{"compound": "TiTaNi2Si4", "space_group": "Pmm2", "method": "r2SCAN meta-GGA", "bulk modulus B [GPa]": 165}
{"compound": "LaInAs", "space_group": "P4/nmm", "method": "r²SCAN+rVV10", "optical reflectivity R at 450 nm [%]": 36, "optical reflectivity R at 550 nm [%]": 34, "optical reflectivity R at 633 nm [%]": 30, "optical reflectivity R at 650 nm [%]": 30}
{"compound": "zircon-type erbium orthophosphate", "system": "O_{i} defect", "method": "HSE06 hybrid DFT", "remark": "4f levels left out", "trap level Et − Ev (0/+) [eV]": 0.96, "trap depth Ec − Et (0/+) [eV]": 7.13, "trap level Et − Ev (-/0) [eV]": 3.92, "trap depth Ec − Et (-/0) [eV]": 4.16, "trap level Et − Ev (2-/-) [eV]": 4.43, "trap depth Ec − Et (2-/-) [eV]": 3.65}
{"compound": "SmSI-type hafnium nitride chloride", "system": "at 300 K", "method": "r²SCAN+rVV10", "cubic-to-harmonic force ratio in percent at classical thermal displacements": 12, "percent of heat-carrying phonon scattering due to four-phonon processes": 5, "percentage contribution of tunneling to thermal conductivity": 1}
{"compound": "CaReO3", "space_group": "Imm2", "method": "r2SCAN meta-GGA", "Re 5d PDOS per atom integrated over occupied states": 4.7, "barycentre of the filled part of the Re 5d band referenced to the valence band edge Ev [eV]": -4.66, "O 2p PDOS per atom integrated over occupied states": 5.0, "barycentre of the filled part of the O 2p band referenced to the valence band edge Ev [eV]": -4.40}
{"compound": "amorphous Hf46Al26La15Zr13 oxynitride with 34% N", "method": "r²SCAN+rVV10", "remark": "a learned potential made the glass", "high-frequency dielectric constant": 4.86, "static dielectric constant": 21.1}
{"compound": "Cd3(AsO4)2", "space_group": "P21/c", "system": "Mo on As's site, site 4e at 0.39 0.09 0.19", "method": "HSE06 hybrid DFT", "trap level Et − Ev (0/+) [eV]": 3.47, "trap depth Ec − Et (0/+) [eV]": 0.04}
{"compound": "W2CoAl3", "space_group": "R-3m", "system": "+3% biaxial strain in the (0001) plane", "method": "DFT (PBEsol)", "density of states within about 0.2 eV of the Fermi energy [states/eV per atom]": 0.313, "strain energy Es [meV per atom]": 29.83, "mean in-plane stress (negative in compression) [GPa]": 11.15}
{"compound": "FeCo3B4", "space_group": "Pm", "method": "r2SCAN meta-GGA", "rigidity modulus [GPa]": 157, "E-modulus [GPa]": 400, "Poisson ratio": 0.27, "mass density [g cm⁻³]": 7.46, "inverse volume compressibility [GPa]": 292, "A^U": 0.28}
{"compound": "ErNiBC", "space_group": "P4/nmm", "method": "r2SCAN meta-GGA", "remark": "metallic, and in good metals electrons carry most of the heat", "K/μ": 1.78, "longitudinal speed of sound [km s⁻¹]": 5.92, "speed of sound (transverse waves) [km s⁻¹]": 3.35, "mean sound velocity vm [km s⁻¹]": 3.73, "TD [K]": 489, "minimum phonon thermal conductivity [W/m·K]": 1.4}
{"compound": "SrCaZnSbP", "space_group": "Cmc21", "method": "HSE06 with spin–orbit coupling", "thermoelectric power of the undoped crystal parallel to the c axis at 300 K [μV K⁻¹]": -189, "thermoelectric power of the undoped crystal parallel to the c axis at 600 K [μV K⁻¹]": -168, "thermoelectric power of the undoped crystal parallel to the c axis at 900 K [μV K⁻¹]": -156}
{"compound": "RhSbS", "space_group": "Pbca", "method": "r2SCAN meta-GGA", "computed spin-orbit-corrected direct band-gap energy [eV]": 1.13}
{"compound": "TiNbMo", "space_group": "Fmm2", "method": "r2SCAN meta-GGA", "⟨q_Bader⟩(Ti) [e]": 0.81, "⟨q_Bader⟩(Nb) [e]": -0.09, "⟨q_Bader⟩(Mo) [e]": -0.72}
{"compound": "Ag4Bi3GeTe8", "space_group": "R-3m", "method": "r²SCAN+rVV10", "minimum Ag–Te interatomic distance [Å]": 2.96, "minimum Ge–Te interatomic distance [Å]": 3.03, "minimum Bi–Te interatomic distance [Å]": 3.12}
{"compound": "La2NiO3F2", "space_group": "Cccm", "system": "v_{O}× defect, site 8h at 0 0.23 0.25, O-rich", "method": "r²SCAN+U", "change in net magnetisation [μB]": 0.0}
{"compound": "Sb2S1.875Se1.125", "space_group": "Pnma", "system": "randomly substituted solid solution", "method": "r²SCAN+rVV10", "heat of formation [eV atom⁻¹]": -0.30}
{"compound": "Sn3Bi2Sb6", "space_group": "R-3m", "method": "r²SCAN+rVV10", "unscreened free-carrier plasma energy ħω_p [eV]": 2.91, "lowest bare plasma energy over all polarisations [eV]": 2.56, "lowest-energy plasmon [eV]": 14.66, "plasmonic FOM (−Re ε/Im ε) at 633 nm": 1.1, "absorptance averaged over the solar spectrum in the opaque limit [%]": 19, "T_lum (film thickness 10 nm) [%]": 12}
{"compound": "Zr4AuGa(101) surface", "space_group": "P4/mcc", "system": "6.3 Å film", "method": "DFT (PBEsol)", "work function [eV]": 3.75}
{"compound": "MnRhPt2", "space_group": "Cmmm", "method": "r2SCAN meta-GGA", "maximum spin moment within an atomic sphere [μB]": 4.05}
{"compound": "Ti2VAu", "space_group": "P4/mmm", "method": "SevenNet-0 (machine-learned potential)", "lowest zone-center optical phonon frequency (negative if imaginary) [cm-1]": 101.5}
{"compound": "half-Heusler MgPdSb", "space_group": "F-43m", "method": "r2SCAN meta-GGA", "density of states within about 0.2 eV of the Fermi energy [states/eV per atom]": 0.397, "average Fermi velocity [10⁵ m/s]": 8.455}
{"compound": "Sc2NbCrC3", "space_group": "Cmcm", "method": "r2SCAN meta-GGA", "remark": "metallic, and in good metals electrons carry most of the heat", "K/μ": 1.59, "longitudinal speed of sound [km s⁻¹]": 8.23, "speed of sound (transverse waves) [km s⁻¹]": 4.81, "mean sound velocity vm [km s⁻¹]": 5.34, "TD [K]": 682, "minimum phonon thermal conductivity [W/m·K]": 1.8}
{"compound": "AgOsCl5", "space_group": "C2/c", "method": "r²SCAN+rVV10", "formation energy relative to the convex hull [meV per atom]": 68, "E_coh [eV atom⁻¹]": 3.23, "mass density [g cm⁻³]": 4.83, "formation enthalpy with spin-orbit coupling [eV atom⁻¹]": -0.621}
{"compound": "InSbSe3", "space_group": "Cmc21", "method": "HSE06 with spin–orbit coupling", "thermoelectric power of the undoped crystal parallel to the c axis at 900 K [μV K⁻¹]": -57}
{"compound": "CsC4O3N2H4I", "space_group": "P-1", "method": "r²SCAN shifted to the HSE06 gap", "refractive index at 589 nm for light polarized at 18° to a": 1.58, "refractive index at 589 nm for light polarized at 54° to b": 1.74, "n (λ = 589 nm, E at 26° to c)": 1.80}
{"compound": "A-type lanthanum(III) oxide", "system": "Ge_{La}–Al_{La} center", "method": "PBE0", "trap level Et − Ev (-/+) [eV]": 3.49, "trap level Et − Ev (3-/-) [eV]": 4.83}
{"compound": "GaAl2NP2", "space_group": "Imm2", "system": "at 1.5 GPa", "method": "DFT (PBEsol)", "lowest zone-center optical phonon frequency (negative if imaginary) [cm-1]": 128.9, "κl,avg (300 K) [W/m·K]": 26.44, "average lattice thermal conductivity of the isotopically pure crystal at 300 K [W/m·K]": 26.92}
{"compound": "PtGaSi", "space_group": "F-43m", "method": "SG4", "elastic stiffness c44 [GPa]": 28.34, "Poisson's ratio (Voigt–Reuss–Hill average)": 0.428, "longitudinal sound velocity vl (polycrystalline) [km s⁻¹]": 4.307, "vt (polycrystal) [km s⁻¹]": 1.526, "Debye temperature ΘD from the average sound velocity [K]": 202.9}
{"compound": "Mn2InGe", "space_group": "I4mm", "method": "r²SCAN+rVV10", "density of states within about 0.2 eV of the Fermi energy [states/eV per atom]": 0.453, "average Fermi velocity [10⁵ m/s]": 6.315, "degree of spin polarisation around EF [%]": -7.71, "largest local spin magnetic moment μ_spin [μB]": 3.725}
{"compound": "thallium hexafluoroarsenate", "space_group": "R-3", "method": "r2SCAN meta-GGA", "maximum polar-mode LO frequency ωLO [cm-1]": 719}
{"compound": "Pt8NiPd", "space_group": "P4/m", "system": "+1.6% biaxial strain in the (001) plane", "method": "DFT (PBEsol)", "remark": "without LO-TO splitting", "highest-frequency Γ mode without LO–TO splitting [cm-1]": 204}
{"compound": "LiSbTeO6", "space_group": "P-31c", "method": "r2SCAN meta-GGA", "average volume per atom [Å3/atom]": 12.2}